amorphous Sb59Se18Te23 was studied in r2SCAN+rVV10 (remark: a learned potential made the glass; this method failed its lab check; its conductivities tend to be low), where its κAF(100 K) equals 0.153 W/m·K, its κAF(150 K) equals 0.159 W/m·K, its κAF(200 K) equals 0.162 W/m·K, its κAF(250 K) equals 0.163 W/m·K, its κAF(400 K) equals 0.164 W/m·K and its κAF(500 K) equals 0.165 W/m·K.
Within r2SCAN+rVV10, amorphous C57H43 at 1.825 g/cm³ (remark: a learned potential made the glass; this method failed its lab check; its conductivities tend to be low) is found to have a κAF(100 K) of 0.359 W/m·K, a κAF(150 K) of 0.558 W/m·K, a κAF(200 K) of 0.724 W/m·K, a κAF(250 K) of 0.859 W/m·K, a κAF(400 K) of 1.14 W/m·K and a κAF(500 K) of 1.25 W/m·K.
Within r2SCAN+rVV10, amorphous Sn0.68Zn0.23Hf0.09O1.77 (remark: a learned potential made the glass; this method failed its lab check; its conductivities tend to be low) is found to have a κAF(600 K) of 0.914 W/m·K.
amorphous In14Ga8Te73Se5 was studied in r2SCAN+rVV10 (remark: a learned potential made the glass; this method failed its lab check; its conductivities tend to be low), where its κAF(600 K) equals 0.137 W/m·K.
Within r2SCAN+rVV10, amorphous Ge0.89Ti0.11O2 (remark: a learned potential made the glass; this method failed its lab check; its conductivities tend to be low) is found to have a κAF(100 K) of 0.364 W/m·K, a κAF(150 K) of 0.459 W/m·K, a κAF(200 K) of 0.516 W/m·K, a κAF(250 K) of 0.555 W/m·K, a κAF(400 K) of 0.622 W/m·K and a κAF(500 K) of 0.645 W/m·K.
amorphous Sb24Ge8S68 was studied in r2SCAN+rVV10 (remark: a learned potential made the glass; this method failed its lab check; its conductivities tend to be low), where its κAF(100 K) equals 0.149 W/m·K, its κAF(150 K) equals 0.165 W/m·K, its κAF(200 K) equals 0.173 W/m·K, its κAF(250 K) equals 0.178 W/m·K, its κAF(400 K) equals 0.183 W/m·K and its κAF(500 K) equals 0.185 W/m·K.
Within r2SCAN+rVV10, amorphous Al0.7Zr0.12Ba0.11Si0.07O1.54 (remark: a learned potential made the glass; this method failed its lab check; its conductivities tend to be low) is found to have a κAF(600 K) of 1.17 W/m·K.
Within r2SCAN+rVV10, amorphous Ge40Sb14Te46 (remark: a learned potential made the glass; this method failed its lab check; its conductivities tend to be low) is found to have a κAF(600 K) of 0.167 W/m·K.
amorphous Si0.52La0.29Zr0.19OxNy (N/(N+O) = 0.35) was studied in r2SCAN+rVV10 (remark: a learned potential made the glass; this method failed its lab check; its conductivities tend to be low), where its κAF(600 K) equals 0.862 W/m·K.
amorphous Ge23As9Se68 was studied in r2SCAN+rVV10 (remark: a learned potential made the glass; this method failed its lab check; its conductivities tend to be low), where its κAF(100 K) equals 0.127 W/m·K, its κAF(150 K) equals 0.136 W/m·K, its κAF(200 K) equals 0.140 W/m·K, its κAF(250 K) equals 0.142 W/m·K, its κAF(400 K) equals 0.145 W/m·K and its κAF(500 K) equals 0.145 W/m·K.
Within r2SCAN+rVV10, amorphous As27Ge18Se55 (remark: a learned potential made the glass; this method failed its lab check; its conductivities tend to be low) is found to have a κAF(600 K) of 0.147 W/m·K.
amorphous As16Ge11Te73 was studied in r2SCAN+rVV10 (remark: a learned potential made the glass; this method failed its lab check; its conductivities tend to be low), where its κAF(600 K) equals 0.131 W/m·K.